Simulation summary

Calculations on a Rb vacancy in Rb3Pr3P4S16 (P-1, #2) (Wyckoff position 2i (0.11, 0.19, 0.25), at the chemical potential limit that most favours the defect) with r2SCAN+rVV10 with HSE06 band edges (remark: further charges may be stable) yield a defect formation energy at the valence band maximum (q = +1) of 1.09 eV, a defect formation energy at the valence band maximum (q = 0) of 0.83 eV and a defect formation energy at the valence band maximum (q = -1) of 1.67 eV.
With r2SCAN+D3(BJ)-ATM, we obtain for K2CdSnS4 (C2, #5) ([010] axis strained uniaxially by +1.6%) a lowest optical-branch frequency at the BZ center (negative for an imaginary mode) of 59.67 cm-1, an average ε_∞ of 4.245 and a directionally averaged long-wavelength refractive index of 2.060.
Calculations on a substitutional Ni impurity at the Zn site in melilite-type Ba2ZnGe2O7 with r2SCAN with HSE06 band edges yield an emission bandwidth at 300 K for electron capture by a center of charge +1 of 0.69 eV.
With r²SCAN, we obtain for ScAlSi (Pnma, #62) an Im ε_inter at ħω = 0.5 eV of 72, an Im ε_inter at ħω = 0.75 eV of 50, an Im ε_inter at ħω = 1 eV of 43, an Im ε_inter at ħω = 1.25 eV of 32, an Im ε_inter at ħω = 1.5 eV of 28 and an Im ε_inter at ħω = 2 eV of 21.
With PBE0, we obtain for F on O's site next to N on O's site in rhombohedral LaAlO3 (R-3c) (remark: the host may rearrange around F_O–N_O(+3); the host may rearrange around N_O(+2)) a pair binding energy for F_O• + N_O•• → (F_O-N_O)••• (isolated defects minus complex) of -0.17 eV.
Calculations on holes in Ba2YAuO6 (Fm-3m) with r2SCAN + spin-orbit coupling yield a thermoelectric power (TEP) at 600 K with doping of 1e+18 per cubic centimetre of 800 uV/K, a thermoelectric power (TEP) at 600 K with doping of 1e+19 per cubic centimetre of 602 uV/K, a thermoelectric power (TEP) at 600 K with doping of 1e+20 per cubic centimetre of 404 uV/K and a thermoelectric power (TEP) at 600 K with doping of 1e+21 per cubic centimetre of 210 uV/K.
Calculations on a-B2O3 on top of InAs with r2SCAN with hybrid band edges (remark: a learned potential made the glass; this method failed its lab check) yield a conduction band offset (B2O3 minus InAs) of 5.715 eV and a valence band offset (barrier for holes from InAs into B2O3) of 4.433 eV.
With HSE, we obtain for B on Ge's site next to C on Ge's site in diamond-cubic Ge (Fd-3m) a pair binding energy for Fermi energy at the valence band edge (isolated defects minus complex) of -0.46 eV, a pair binding energy for Fermi energy at mid-gap (isolated defects minus complex) of -0.46 eV, a pair binding energy for Fermi energy at the conduction band edge (isolated defects minus complex) of -0.46 eV and a pair binding energy for neutral pair from neutral constituents (isolated defects minus complex) of -0.46 eV.
Calculations on ZrPdAgAl (F-43m, #216) with r²SCAN yield an elastic constant C11 of 159 GPa, an elastic constant C12 of 136 GPa and an elastic constant C44 of 52.0 GPa.
With r²SCAN, we obtain for Sc3Cu4Ga2 (P-3m1, #164) a Ga 4p electron count per atom (filled states) of 3.0 and a centre of gravity of the occupied Ga 4p states with respect to the Fermi energy of -2.87 eV.
Calculations on Cu2CdGeSeS3 (Cm, #8) with r²SCAN yield a hole mass along the b-axis of 0.77 m_0, an effective mass of holes at 18° to the bc-plane normal of 0.80 m_0 and a m* of holes at 18° from the c-axis of 1.3 m_0.
Calculations on C18H36F6N4NiO6S4 (P-1, #2) with r2SCAN+rVV10 shifted to the HSE06 gap yield a n at 589 nm along the indicatrix axis 21° from the crystallographic c axis of 1.60, a n(589 nm) at 41° from the b axis of 1.63 and a refractive index for 589 nm light polarised at an angle of 43° to the a-axis of 1.65.
With r2SCAN with HSE06 band edges, we obtain for antisite Ta on the Li sublattice in beta-lithium orthotantalate (Wyckoff position 8f (0.04, 0.1, 0.13)) (remark: further charges may be stable) an unpaired-spin count for q = -3 of 1 and an unpaired-spin count for q = -4 of 0.00.
With r²SCAN, we obtain for CsOsF8 (P4/nmm, #129) a highest spin moment in any atom-centred sphere of 0.48 μ_B.
Calculations on SrCrCmZrO6 (R3m, #160) with HSE yield a magnitude of the largest Cm magnetic moment within an atomic sphere of 6.47 μ_B and a largest unsigned sphere-projected magnetic moment among chromium sites of 2.39 μ_B.
With r²SCAN, we obtain for LiTlO2 (I41/amd, #141) a bulk-to-shear modulus ratio of 2.21, a speed of longitudinal sound waves of 4.04 km s⁻¹, a speed of sound (transverse waves) of 2.15 km s⁻¹, a Debye velocity of 2.40 km s⁻¹, a Θ_D of 312 K and a minimum lattice thermal conductivity of 0.89 W/mK.